First-principles data

r²SCAN + spin-orbit coupling gives keutschite (Cu₂AgAsS₄) (remark: The undoped crystal's own electrons and holes change the coefficient by 10 μV/K or more up to 10¹⁹ per cm³ at 600 K and up to 10²⁰ at 900 K, and the second set's often at heavier doping and lower temperature too. Those values hang on the gap, and on giving electrons and holes the same relaxation time. r2SCAN usually makes a gap too narrow. HSE06 gives these bands a gap of 1.21 eV) a undoped Seebeck coefficient (a, 300 K) of -389 μV/K, a undoped Seebeck coefficient (a, 600 K) of -113 μV/K, a undoped Seebeck coefficient (a, 900 K) of -38 μV/K, a undoped Seebeck coefficient (c, 300 K) of -394 μV/K, a undoped Seebeck coefficient (c, 600 K) of -88 μV/K and a undoped Seebeck coefficient (c, 900 K) of 35 μV/K.
r²SCAN+U shifted to the HSE06 gap predicts that orthorhombic USr₂KO₅ (#71) has an onset of direct absorption at 1 per μm of 5.05 eV, a theoretical onset above band gap of 1.44 eV, an onset of direct absorption at 10 per μm of 5.40 eV, a direct absorption at 589 nm of 0.00 per μm and an efficiency of an ideal solar cell 0.5 μm thick by direct absorption of 0.1 %.
r²SCAN+U predicts that Ca5CuO6 (C2/m) has an electrons per atom (filled shells, Cu 3d) of 9.3, a band centre from the valence band top (filled shells, Cu 3d) of -3.40 eV, an electrons per atom (filled shells, O 2p) of 5.4 and a band centre from the valence band top (filled shells, O 2p) of -1.45 eV.
r²SCAN shifted to the HSE06 gap gives monoclinic ScAs₃O₉ (#9) a refractive index at long wavelengths of 1.71, an electronic permittivity of 2.93, a refractive index at 589 nm of 1.73, a birefringence at long wavelengths of 0.026, a birefringence at 589 nm of 0.027 and a Abbe number of 44.